Calculated properties

crystal; space group; functional; net magnetic moment [μB/formula unit]
monoclinic CuFeO(PO4); C2/c; r2SCAN+rVV10; 0.00
green phase Gd211; -; r2SCAN+U; 0.00